compound & symmetry & theory & result \\
\hline
Pb2Cu2Te3 & Pnma & r2SCAN+rVV10 & cell volume V 815.9 Å³; number of formula units Z 4 \\
La4 O4 P3 & Amm2, no. 38 & r2SCAN & unit-cell volume 453.6 Å³; number of formula units Z 2 \\